Simulation summary

We ran DFT (PBEsol) on orthorhombic Mo₃Ge₂Si₄ (C222) and found that its lowest zone-center optical phonon frequency (negative if imaginary) is 149.2 cm⁻¹.

We ran r2SCAN meta-GGA on rhombohedral La₂Sc₃In₂N₇ (R3m) (on the lattice of Y2Sc3In2N7) and found that its lowest zone-center optical phonon frequency (negative if imaginary) is 52.18 cm⁻¹.

When tetragonal V₂Rh₉Zn (P4/mmm) is calculated with r2SCAN meta-GGA, the number of electrons in occupied 3d states per V atom is 3.7, the barycentre of the filled part of the V 3d band referenced to the Fermi energy is -2.38 eV, the number of electrons in occupied 4d states per Rh atom is 8.2, the barycentre of the filled part of the Rh 4d band referenced to the Fermi energy is -2.97 eV, the number of electrons in occupied 3d states per Zn atom is 10 and the barycentre of the filled part of the Zn 3d band referenced to the Fermi energy is -7.06 eV.

We ran HSE06 hybrid DFT on monoclinic CsRb₃Cu₂Sn₂ (Pm) (+1% biaxial strain in the (010) plane, other dimensions held) and found that its average DOS within approximately ±0.2 eV of the Fermi level is 0.491 states/eV per atom.

We ran HSE06 hybrid DFT on monoclinic TaC₁₀N₂H₁₀Cl₄ (C2/m) and found that its calculated minimum direct energy gap is 1.50 eV.

When orthorhombic Sr₂Au₃In (Fmmm) is calculated with r2SCAN meta-GGA, the width of the hyperbolic frequency range is 0.00 eV and the mean ε2 over 800–2500 nm (interband only, no Drude term) is 21.

We ran SOGGA11-X on tetragonal InGaAl₂N₄ (P-42m) (at 10 GPa) and found that its calculated band-gap energy is 5.42 eV.

When rhombohedral GdAg₃Te₃ (R-3) is calculated with r2SCAN+rVV10, the mean atomic volume is 27.3 Å^3/atom.